Calculated properties

rSCAN gives Fe$_{5}$Mn$_{3}$ (Im$\bar{3}$m, no. 229) (remark: another spin order may be lower) a total spin moment per formula unit of 14.74 μB.

DFT-HSE06 gives AuKTe (P6$_{3}$/mmc, no. 194) a total spin moment per formula unit of 0.00 μB.